- a-As0.2Sb0.38Te0.42: r2SCAN+rVV10 (remark: a learned potential made the glass; this method failed its lab check; its conductivities tend to be low) thermal conductivity at 300 K from Allen-Feldman theory 0.153 W m⁻¹ K⁻¹, Dth at 300 K 0.125 mm²/s